Computed values

Task: estimate the DFT-r2SCAN result for CaZr(AsO₄)₂ (No. 119) (remark: signs depend on the cell's orientation).
Answer: piezoelectric constant d15 6.6 pC/N and piezoelectric constant d31 0.9 pC/N

Task: estimate the r2SCAN+rVV10 result for I41/amd Sn(110) on Fm-3m NaI(100).
Answer: shortest interatomic distance across the interface 3.65 Å and interface dipole 0.226 eV